First-principles data

1. Al2Ga5InAs8 in R3m, rhombohedral, neutral F interstitial (F(i)), calculated in a cell of 48 atoms: r²SCAN largest shift of a host atom 0.413 Å